{"compound": "tetragonal PdIr15Fe4", "space_group": "P4/mmm", "method": "r²SCAN", "N(EF) with SOC [per eV per atom]": 0.96}
{"compound": "rhombohedral CuIr3Ce2", "space_group": "R-3m", "method": "r²SCAN", "reflectivity (450 nm) [%]": 60, "reflectivity (550 nm) [%]": 60, "reflectivity (633 nm) [%]": 60, "reflectivity (650 nm) [%]": 61}
{"compound": "tetragonal sodium gallate (NaGaO2)", "space_group": "I-42d", "system": "Mg atom occupying a Na lattice site, 1 in 8", "method": "HSE", "theoretical largest gap near EF [eV]": 4.016, "theoretical E_LUMO − E_HOMO [eV]": 0.000}
{"compound": "tetragonal BaO2(001) deposited on monoclinic GdTaO4(001)", "method": "r2SCAN+rVV10", "ideal work of separation [J/m²]": 0.956, "shortest interatomic distance across the interface [Å]": 2.47, "dipole-induced potential shift at the interface [eV]": -1.61}
{"compound": "trigonal LN", "system": "Ta atom occupying a Li lattice site, in the growth that favours it most", "method": "r2SCAN with HSE06 band edges", "remark": "further charges may be stable", "formation energy (EF = Eg/2) [eV]": -4.36}
{"compound": "orthorhombic ordered Mg0.5Zn0.5O", "space_group": "Pmmn", "method": "MACE-MPA-0 (machine-learned potential)", "average volume per atom [Å³ per atom]": 9.9}
{"compound": "12R-lead diiodide", "method": "r2SCAN+rVV10", "ΔHf [eV per atom]": -0.73, "observed": "PbI2 (P-3m1): formation enthalpy = -42 kcal/mol, or -0.607 eV/atom (298 K)"}
{"compound": "triclinic VTaCa2O6", "space_group": "P-1", "method": "HSE", "largest magnitude of the magnetisation integrated over one V-centred atomic sphere [μB]": 1.50}
{"compound": "hexagonal Ag3PdSc10", "space_group": "P6_3/mmc", "method": "r²SCAN", "ρλ product along the least favorable axis [×10⁻¹⁶ Ω m²]": 127}
{"compound": "Ag3NSeO3", "space_group": "R3c", "system": "neutral Ag vacancy, Ag-rich", "method": "r²SCAN", "remark": "ends as O on Ag's site beside a vacancy of O", "formation energy of the unrelaxed defect [eV]": 1.20, "total moment difference (final − initial) [μB]": 1}
{"compound": "Cd2HgZn3Se6", "space_group": "P3m1", "method": "HSE", "theoretical bandgap [eV]": 1.18}
{"compound": "monoclinic Tl3CdLi8", "space_group": "Cm", "method": "r²SCAN", "CIELAB lightness L*": 78, "a* coordinate in CIELAB color space": 7, "CIELAB yellow-blue coordinate b*": 10, "CIELAB chroma": 12}
{"compound": "HfTiAu2", "space_group": "P4mm", "method": "PET-MAD-S 1.6 (machine-learned potential)", "remark": "without LO-TO splitting", "maximum zone-center phonon frequency (no LO-TO splitting) [cm⁻¹]": 241}
{"compound": "RbNaS", "space_group": "P4/nmm", "system": "Rb vacancy", "method": "r2SCAN+rVV10 with HSE06 band edges", "remark": "further charges may be stable", "full width at half maximum of the emission band at 300 K for electron capture at charge 0 [eV]": 0.41}
{"compound": "orthorhombic stannous oxide (SnO)", "space_group": "Pca2_1", "system": "holes in the valence band", "method": "HSE06+SOC", "peak thermoelectric power factor per relaxation time at 300 K [×10¹⁰ W/(m K² s)]": 7.5, "peak thermoelectric power factor per relaxation time at 600 K [×10¹⁰ W/(m K² s)]": 19, "peak thermoelectric power factor per relaxation time at 900 K [×10¹⁰ W/(m K² s)]": 32}
{"compound": "trigonal ZrSi2O6", "space_group": "P-31m", "method": "HSE06+BSE", "Eb^exc of the direct-exciton ground state [eV]": 0.779, "first bright exciton energy EX [eV]": 5.181, "n at 589 nm including e–h interaction": 2.029}
{"compound": "orthorhombic CoBi3O7", "space_group": "Ama2", "method": "HSE", "theoretical bandgap [eV]": 1.36}
{"compound": "orthorhombic CuSmSrSe3", "space_group": "Cmcm", "method": "r2SCAN+rVV10", "electron effective mass along [100] [m₀]": 0.35, "effective mass of electrons along the crystallographic b axis [m₀]": 1.0, "effective electron mass in the c direction [m₀]": 1.0}
{"compound": "SnNbCl6", "space_group": "C2/m", "method": "r2SCAN+rVV10", "formation energy relative to the convex hull [meV/atom]": 78, "cohesive energy (E_coh) [eV per atom]": 3.65, "calculated density [g/cc]": 3.26, "formation energy with SOC [eV per atom]": -1.387}
{"compound": "tetragonal ordered Sc2Ga2.5Al0.5", "space_group": "P4/m", "method": "r²SCAN", "electronic density of states at the Fermi level N(EF) [per eV per atom]": 0.48}
{"compound": "tetragonal AlPd5Si", "space_group": "P4/mmm", "method": "r²SCAN", "reflectivity (450 nm) [%]": 61, "reflectivity (550 nm) [%]": 64, "reflectivity (633 nm) [%]": 62, "reflectivity (650 nm) [%]": 61}
{"compound": "LiRhAl2", "space_group": "Fm-3m", "method": "r²SCAN", "calculated density [g/cc]": 5.05, "energy relative to competing phases [meV/atom]": -30, "cohesive energy (E_coh) [eV per atom]": 4.29, "total density of states (TDOS) at EF [per eV per atom]": 0.35}
{"compound": "delta-tungsten mononitride", "space_group": "P-6m2", "method": "PET-OMAD-S (machine-learned potential)", "G_VRH [GPa]": 116.7, "Young's modulus (Voigt–Reuss–Hill average) [GPa]": 316.1, "C11 [GPa]": 553.9, "C12 [GPa]": 214.3, "C13 [GPa]": 286.4, "C33 [GPa]": 571.0, "observed": "WN (phase not stated): Young's modulus = 390 GPa (single crystal)"}
{"compound": "monolayer phosphorene on Sn(100)", "method": "r2SCAN+rVV10", "unrelaxed work of separation W_sep [J/m²]": 0.473, "interlayer distance [Å]": 3.252, "work function Φ of the contact [eV]": 4.192, "vacuum level with the sheet relative to that without it [eV]": 0.335}
{"compound": "Cs3Li2PbF9", "space_group": "P-3m1", "method": "r²SCAN", "m*_DOS (electrons) [m₀]": 1.5, "effective density of states in the conduction band at 300 K [per cm³]": 4.6e+19, "spacing of the two lowest CBs [eV]": 4.59, "mh [m₀]": 5.5, "hole DOS mass mdh [m₀]": 11, "Nv at 300 K [per cm³]": 8.9e+20}
{"compound": "monoclinic CdCa5O6", "space_group": "C2/m", "method": "r²SCAN", "elastic stiffness constant C11 [GPa]": 221, "elastic stiffness constant C12 [GPa]": 70.9, "elastic stiffness constant C13 [GPa]": 70.8, "elastic stiffness constant C22 [GPa]": 222, "elastic stiffness constant C23 [GPa]": 71.1, "elastic stiffness constant C33 [GPa]": 221}
{"compound": "monoclinic BeCd2O3", "space_group": "P2_1", "method": "r²SCAN", "ΔHf [eV per atom]": -1.78}
{"compound": "tetragonal Ni2ScGe2Si", "space_group": "I4/mmm", "method": "r²SCAN", "Ge quadrupolar coupling constant CQ (absolute value) [MHz]": 50.8, "position of the highest-frequency peak in the germanium NQR spectrum [MHz]": 8.47, "Vzz(Si) [×10²¹ V/m²]": -0.78, "EFG asymmetry (Si)": 0.00}
{"compound": "trigonal Cu3P2Se8", "space_group": "P-3m1", "method": "r2SCAN+rVV10", "theoretical minimum direct energy gap [eV]": 0.30}
{"compound": "orthorhombic ZrSrSi2O7", "space_group": "Cmcm", "method": "r2SCAN+D3(BJ)", "remark": "doubtful", "conduction-band effective mass [m₀]": 1.76}
{"compound": "hexagonal manganese monoxide (MnO)", "space_group": "P6_3/m", "method": "r2SCAN+U", "magnetization M [μB per atom]": 0.00}
{"compound": "tetragonal strontium metatantalate (SrTa2O6)", "space_group": "P4/mmm", "method": "r²SCAN", "formation energy relative to the convex hull [meV/atom]": 27, "cohesive energy (E_coh) [eV per atom]": 7.13, "calculated density [g/cc]": 7.35, "formation energy with SOC [eV per atom]": -3.266}